First-principles data

formula; space group; theory; remark; result
HfZrTa2Ge2 (hafnium zirconium tantalum germanide); I4mm; r2SCAN; -; "elastic constant C11 215 GPa; elastic constant C12 173 GPa; elastic constant C13 92.8 GPa; elastic constant C33 325 GPa; elastic constant C44 83.8 GPa; elastic constant C66 162 GPa"
Cd1 Mg1 S1 Se1; R3m; r2SCAN+rVV10; -; "elastic constant C11 84.1 GPa; elastic constant C12 43.9 GPa; elastic constant C13 38.9 GPa; elastic constant C33 91.4 GPa; elastic constant C44 14.4 GPa; elastic constant C14 -7.6 GPa"
ScNiCuSi2 (scandium nickel copper silicide); I-4m2; r2SCAN; -; "elastic constant C11 225 GPa; elastic constant C12 79.8 GPa; elastic constant C13 114 GPa; elastic constant C33 250 GPa; elastic constant C44 80.2 GPa; elastic constant C66 66.5 GPa"
Sr-Mg-Ag compound SrMg2Ag; Cmcm; r2SCAN; -; "elastic constant C11 51.1 GPa; elastic constant C12 25.0 GPa; elastic constant C13 30.6 GPa; elastic constant C22 42.3 GPa; elastic constant C23 17.9 GPa; elastic constant C33 59.4 GPa"
YRu4P3 (yttrium ruthenium phosphide); P4/mmm; r2SCAN; -; "elastic constant C11 338 GPa; elastic constant C12 176 GPa; elastic constant C13 103 GPa; elastic constant C33 265 GPa; elastic constant C44 61.3 GPa; elastic constant C66 167 GPa"
Nb-Ni-Ru-Ga compound NbNiRuGa; I-4m2; r2SCAN; -; "elastic constant C11 252 GPa; elastic constant C12 220 GPa; elastic constant C13 180 GPa; elastic constant C33 323 GPa; elastic constant C44 87.2 GPa; elastic constant C66 161 GPa"
BaYMn2O5 (barium yttrium manganese oxide); P4/mmm; r2SCAN+U; -; "elastic constant C11 285 GPa; elastic constant C12 153 GPa; elastic constant C13 61.7 GPa; elastic constant C33 180 GPa; elastic constant C44 56.9 GPa; elastic constant C66 126 GPa"
C14H14CdO8; P-1; r2SCAN+rVV10; -; "elastic constant C45 -1.0 GPa; elastic constant C46 -0.3 GPa; elastic constant C56 -7.6 GPa"
C12H10F3N3O; P-1; r2SCAN+rVV10; -; "elastic constant C45 -1.0 GPa; elastic constant C46 0.5 GPa; elastic constant C56 -0.7 GPa"
MnP-type ZrTe; -; r2SCAN; -; "elastic constant C11 134 GPa; elastic constant C12 74.4 GPa; elastic constant C13 79.1 GPa; elastic constant C22 128 GPa; elastic constant C23 52.9 GPa; elastic constant C33 151 GPa"
LaPt5Sb; R-3; r2SCAN; elastically unstable; "elastic constant C11 219 GPa; elastic constant C12 189 GPa; elastic constant C13 112 GPa; elastic constant C33 323 GPa; elastic constant C44 9.7 GPa; elastic constant C14 25.7 GPa"
MgInGaTe4; I-4; r2SCAN+rVV10; -; elastic constant C16 1.4 GPa
C7H4S3; C2/c; r2SCAN+rVV10; -; "elastic constant C44 5.0 GPa; elastic constant C55 5.4 GPa; elastic constant C66 8.2 GPa; elastic constant C15 -1.9 GPa; elastic constant C25 -1.3 GPa; elastic constant C35 5.0 GPa"
C3 F1 La2 Na1 O9; P-6m2; r2SCAN; -; "elastic constant C11 177 GPa; elastic constant C12 85.7 GPa; elastic constant C13 50.3 GPa; elastic constant C33 161 GPa; elastic constant C44 24.5 GPa"
La3AlC (lanthanum aluminum carbide); Pm-3m; r2SCAN; -; "elastic constant C11 108 GPa; elastic constant C12 33.0 GPa; elastic constant C44 36.9 GPa"
Hf2ZrN2; R-3m; r2SCAN; -; "elastic constant C11 423 GPa; elastic constant C12 100 GPa; elastic constant C13 125 GPa; elastic constant C33 405 GPa; elastic constant C44 134 GPa; elastic constant C14 -27.3 GPa"